First-principles data

Within r2SCAN, Ba3In8Ga3 [C2/m] is found to have a bulk resistivity times mean free path along the axis where the product is largest of 23.7 ×10⁻¹⁶ Ω m².
Within r2SCAN, Ba2AuZnSn2 [P-6m2] is found to have a bulk resistivity times mean free path along the axis where the product is largest of 354 ×10⁻¹⁶ Ω m².
CaAu2In3 [Pmc2_1] was studied in r2SCAN, where its bulk resistivity times mean free path along the axis where the product is largest equals 41.1 ×10⁻¹⁶ Ω m².
Within r2SCAN+rVV10, ordered Ba0.5Ca0.5RhGe [P4mm] is found to have a bulk resistivity times mean free path along the axis where the product is largest of 27.6 ×10⁻¹⁶ Ω m².
Ni5Ir [Cmmm] was studied in r2SCAN, where its bulk resistivity times mean free path along the axis where the product is largest equals 9.05 ×10⁻¹⁶ Ω m² and its spin polarization P of the electric current equals 25 %.
Fe6Si5 [C2/m] was studied in r2SCAN, where its bulk resistivity times mean free path along the axis where the product is largest equals 28.3 ×10⁻¹⁶ Ω m² and its spin polarization P of the electric current equals 69 %.
La4PdSn [P2_1/m] was studied in r2SCAN, where its bulk resistivity times mean free path along the axis where the product is largest equals 33.4 ×10⁻¹⁶ Ω m².
Within r2SCAN, Ag8Zn [I4/mmm] is found to have a bulk resistivity times mean free path along the axis where the product is largest of 10.2 ×10⁻¹⁶ Ω m².
Rh2FeSi [Cmcm] was studied in r2SCAN, where its bulk resistivity times mean free path along the axis where the product is largest equals 26.7 ×10⁻¹⁶ Ω m² and its spin polarization P of the electric current equals 57 %.
Within r2SCAN, LiMg2Pt5 [I4/mmm] is found to have a bulk resistivity times mean free path along the axis where the product is largest of 10.6 ×10⁻¹⁶ Ω m².
ordered HfIn0.5Al0.5 [P4/mmm] was studied in r2SCAN, where its bulk resistivity times mean free path along the axis where the product is largest equals 33.9 ×10⁻¹⁶ Ω m².
Ta3GaC [Cmcm] was studied in r2SCAN, where its bulk resistivity times mean free path along the axis where the product is largest equals 31.1 ×10⁻¹⁶ Ω m².